First-principles data

PBEsol+DMFT at 600 K with a fixed double counting run on ZrMnFe [Amm2], double counting: fixed, kelvin: 600 finished: magnetic ions' share of the states at the poorer edge of the gap by DMFT, taken as 0 if there is no gap or a wide band sets it = 0.00 %
r2SCAN run on Ga1 Ni7 [Fm3̄m] finished: formation energy = -0.12 eV per atom
r2SCAN run on Ca1 Hg1 O4 Pb1 [P2/m] finished: mean Bader charge (Ca) = 1.59 e, mean Bader charge (Pb) = 2.08 e, mean Bader charge (Hg) = 1.04 e, mean Bader charge (O) = -1.18 e
r2SCAN run on Al1 In1 Na2 Sn4(130) [C2] (remark: may be polar) finished: surface energy = 0.55 J/m²
r2SCAN run on Co1 Rh2 Sn1(101) [I4/mmm], top layer half a layer of Co, then Rh finished: work function = 4.23 eV
PBEsol run on Pt1 Se1 Sr2 [R3̄m] finished: elastic Debye temperature = 211.0 K
MACE-MPA-0+D3(BJ) (machine-learned potential) run on Bi1 Ge1 In1 Se1 [P3m1] finished: bulk modulus = 37 GPa
r2SCAN+rVV10 run on MnPd2O6 [P-31m] finished: mean phonon frequency (Mn) = 317 cm-1, mean phonon frequency (Pd) = 267 cm-1, mean phonon frequency (O) = 497 cm-1
r2SCAN run on TaNbSi2N6 [P3m1] finished: volume = 11.8 Å³ per atom
r2SCAN run on Ni1 Pd2 Rh1 [Cm] finished: formation energy = 0.06 eV per atom
r2SCAN run on Mo11 V1 [Immm] finished: resistivity times mean free path along worst axis = 8.87 ×10⁻¹⁶ Ω m²
r2SCAN run on Ag1 Ba2 N1 Ni1 [P4/mmm] finished: mean interband ε2 from 800 to 2500 nm = 16
HSE06 run on Ag3 C6 Co1 N6(0001) [P3̄1m], top layer half a layer of Ag, then 3 N, from the bulk band edges finished: surface ionization energy = 7.51 eV
r2SCAN run on Al4 Mo3 Si2 [C2] finished: electrons per atom (filled shells, Mo 4d) = 5.6, band centre from the Fermi level (filled shells, Mo 4d) = -2.31 eV, electrons per atom (filled shells, Al 3p) = 2.1, band centre from the Fermi level (filled shells, Al 3p) = -3.73 eV, electrons per atom (filled shells, Si 3p) = 2.7, band centre from the Fermi level (filled shells, Si 3p) = -3.93 eV
r2SCAN+rVV10 run on Al1 Li1 Mg1 Te4 Zn1 [I4̄] finished: volume = 30.1 Å³ per atom
r2SCAN run on Al1 S1 Y2 [Cmcm] finished: bulk modulus = 74 GPa